Calculated properties

According to DFT (r2SCAN), CaWB4 (P6/mmm, No. 191) has an interband ε2 (0.5 eV) of 40, an interband ε2 (0.75 eV) of 37, an interband ε2 (1 eV) of 31, an interband ε2 (1.25 eV) of 25, an interband ε2 (1.5 eV) of 20 and an interband ε2 (2 eV) of 13.